Simulation summary

Calculations on LaAuOTe [Cmme] with DFT-r2SCAN yield an isochoric specific heat at 298 K of 0.194 J/(g K).

With DFT-r2SCAN, we obtain for Al2Ru3Si [Cmmm] a shear modulus of 132 GPa, a Young's modulus of 335 GPa, a Poisson ratio of 0.27, a density of 8.28 g/cm³, a hydrostatic bulk modulus of 242 GPa and a universal anisotropy index of 0.01.

Calculations on AlInZnTe4 [I-4] with DFT-HSE06 yield a computed least direct gap of 2.17 eV, a computed band gap with spin-orbit coupling of 1.62 eV and a computed least direct gap with spin-orbit coupling of 1.87 eV.

With HSE06+SOC, we obtain for electrons in Ba6ZrO8 [Fm-3m] a highest power factor over relaxation time (with a coefficient of at least 100 microvolt per K, 300 K) of 9.6 ×10¹⁰ W/(m K² s).

Calculations on ScP2S6 [R3] with r2SCAN+rVV10 yield a mean phonon frequency (Sc) of 200 cm-1, a mean phonon frequency (P) of 356 cm-1 and a mean phonon frequency (S) of 232 cm-1.

With DFT-r2SCAN, we obtain for Ca3Ag2Au4 [C2/m] a plasma frequency of 4.91 eV, a rms Fermi velocity of 8.04 ×10⁵ m/s, a resistivity times mean free path of 17.0 ×10⁻¹⁶ Ω m², a lowest plasma frequency of 4.04 eV, a highest plasma frequency of 5.48 eV and a resistivity times mean free path along best axis of 13.6 ×10⁻¹⁶ Ω m².

Calculations on Mo2AcCaO8 [I-4] with r2SCAN+U yield a volume of 14.1 Å³/atom.

Calculations on Mg3N2 [P-3m1] with DFT-r2SCAN yield a density of 2.931 g/cm³, a mean distance to the nearest neighbour of 2.121 Å, a lattice constant a of 3.416 Å, a lattice constant c of 5.659 Å and a mean distance from the Mg site to its first shell of neighbours of 2.229 Å. In experiments on Mg3N2 (Mn2O3 type, Ia-3), the density is 2.712 g/cm³.

Calculations on FeCoAlSi [Pmmm] with DFT-r2SCAN yield a magnetisation of 0.043 T and a spin polarisation at Fermi level of 37 %.

Calculations on C12H8CoN10 [C2/m] with r2SCAN+rVV10 shifted to the HSE06 gap yield a refractive index at long wavelengths of 1.77, an electronic permittivity of 3.14, a refractive index at 589 nm of 1.82, a birefringence at long wavelengths of 0.098, a birefringence at 589 nm of 0.133 and a Abbe number of 22.

With DFT-HSE06, we obtain for GaScAg2SSe3 [P1] a formation energy of -0.89 eV/atom.

With DFT-r2SCAN, we obtain for GaPdY2 [Amm2] a states at the Fermi level per eV per atom of its element (Y 4d) of 0.76, a states at the Fermi level per eV per atom of its element (Pd 4d) of 0.15, a states at the Fermi level per eV per atom of its element (Ga 4s) of 0.020 and a states at the Fermi level per eV per atom of its element (Ga 4p) of 0.71.

Calculations on MgSnS2O8 [C2/m] with DFT-r2SCAN yield a formation energy of -1.78 eV/atom.

With DFT-r2SCAN, we obtain for Co3Dy2Si5 [Ibam] an electrons per atom (filled shells, Dy 5d) of 2.4, a band centre from the Fermi level (filled shells, Dy 5d) of -3.13 eV, an electrons per atom (filled shells, Co 3d) of 8.0, a band centre from the Fermi level (filled shells, Co 3d) of -1.89 eV, an electrons per atom (filled shells, Si 3p) of 2.8 and a band centre from the Fermi level (filled shells, Si 3p) of -3.91 eV.

With DFT-HSE06, we obtain for ScSbS3 [P2_1/m] a computed band gap of 1.33 eV.

Calculations on Zr31Cu27Mo26N16 glass (at.%) with DFT-r2SCAN (remark: a learned potential made the glass; not converged) yield a thermopower at 300 K of 3.5 μV/K.

With DFT-r2SCAN, we obtain for AgCu2Al4 [R-3m] (at 6 GPa) a density of states within about 0.2 eV of the Fermi level of 0.257 states/eV per atom.

Calculations on a substitutional niobium impurity at the molybdenum site (Nb_Mo) in Mo2ZnO7 [P2_1] (Wyckoff position 2a (0.39, 0.62, 0.34)) with r2SCAN with HSE06 band edges (remark: further charges may be stable) yield a transition level above valence band (+1/-1) of 1.77 eV and a transition level below conduction band (+1/-1) of 3.08 eV.

With DFT-HSE06, we obtain for VNbO5 [P4] a computed least direct gap of 3.38 eV.

Calculations on TaMg2N3 [Cmc2_1] with DFT-r2SCAN yield a powder d of 4.00 pm/V, a largest d with pump and harmonic polarised alike of 8.37 pm/V and a Miller ratio of 0.068 pm/V.

With r2SCAN+rVV10 shifted to the HSE06 gap, we obtain for Bi2CaSe4 [R-3m] a computed onset above band gap of 0.48 eV, an onset of direct absorption at 10 per μm of 2.34 eV, a direct absorption at 589 nm of 3.3 per μm and an efficiency of an ideal solar cell 0.5 μm thick by direct absorption of 22.3 %.

With r2SCAN+rVV10, we obtain for C6H6N4NiS2 [P2_12_12_1] an effective density of valence states at 300 K of 4.8e+20 per cm³, a distance to the next valence band of its spin of 0.00 eV and a distance to the valence top of the other spin of 0.10 eV.

Calculations on Mn2TbGe2 [I4/mmm] with DFT-r2SCAN yield an electrons per atom (filled shells, Ge 4p) of 3.3 and a band centre from the Fermi level (filled shells, Ge 4p) of -3.35 eV.

With DFT-r2SCAN, we obtain for Rh3AlSr8O16 [I-42m] a density of 5.71 g/cm³.